{"compound": "MgNi₂GaH", "space_group": "P4/mmm, tetragonal", "method": "DFT (LDA)", "total magnetic moment [μB/formula unit]": 0.00}
{"compound": "YTa₃N₆", "space_group": "Pnma, orthorhombic", "method": "DFT (LDA)", "total magnetic moment per formula unit [μB]": 0.00}
{"compound": "FePt₄Pd₃", "space_group": "I4/mmm, tetragonal", "method": "r²SCAN+SOC", "magnetic moment per formula unit [μB]": 5.81}
{"compound": "Rb₃In₃Te₄I₄", "space_group": "P222, orthorhombic", "method": "DFT-r2SCAN", "net magnetic moment per f.u. [μB]": 0.00}
{"compound": "Ba3Cu2Ga", "space_group": "P63/mmc", "method": "DFT-r2SCAN", "remark": "the magnetic order is undecided", "total magnetic moment [μB per formula unit]": 0.00}
{"compound": "GaZr₄C₂S₄", "space_group": "P2/m, monoclinic", "method": "DFT-r2SCAN", "net magnetic moment [μB/formula unit]": 0.00}
{"compound": "Co₇Si₃", "space_group": "R3̄m, rhombohedral", "method": "DFT-r2SCAN", "magnetic moment per formula unit [μB]": 8.82}
{"compound": "Ti₃P₂S₈", "space_group": "P3̄m1, trigonal", "method": "r²SCAN+rVV10", "net moment [μB/formula unit]": 2.00}